Calculated properties

## W2Si3Ge [Amm2]
LAK results
DOS near E_F (about ±0.4 eV): 0.307 states/eV per atom

## FePt3Pd12 [P4/mmm], at 2.5 GPa
DFT (PBEsol) results
DOS near E_F (about ±0.4 eV): 1.402 states/eV per atom
spin polarisation of the electronic states near the Fermi level: -7.76 %
highest spin magnetic moment among all atomic sites: 3.251 Bohr magnetons

## V6MnCo [Cmmm], +0.75% biaxial strain in the (010) plane
DFT (r2SCAN) results
DOS near E_F (about ±0.4 eV): 0.869 states/eV per atom
energy difference ΔE with respect to the unstrained lattice: 1.972 meV/atom
average in-plane stress (tensile positive): 3.280 GPa

## BaIr2Ga9 [P6/mmm], Ir-site Pt, 1 in 4
vdW-DF results
DOS near E_F (about ±0.4 eV): 0.228 states/eV per atom

## Nb10Mo [C2/m], at 6 GPa
N12 results
DOS near E_F (about ±0.4 eV): 1.291 states/eV per atom

## linzhiite (iron disilicide), Si-site In, 1 in 16
DFT (r2SCAN) results
DOS near E_F (about ±0.4 eV): 0.307 states/eV per atom

## Pd5Ni [C2/m]
DFT (LDA) results
DOS near E_F (about ±0.4 eV): 1.679 states/eV per atom
spin polarisation of the electronic states near the Fermi level: -30.46 %
highest spin magnetic moment among all atomic sites: 0.926 Bohr magnetons

## TaNb14Sn [P4/mmm]
r2SCAN+SOC results
DOS near E_F (about ±0.4 eV): 1.095 states/eV per atom